First-principles data

compound  space group  functional  net magnetization [μB/atom]
CuMgCoO4  Imma  r²SCAN+U  0.0